compound, space group, method, net magnetic moment μ [μ_B/atom]
C8H12Cl6CuN4S2, "P-1, no. 2", r2SCAN+rVV10, 0.0
CuNi2(PO4)2, "P-1, no. 2", r2SCAN+U, 0.0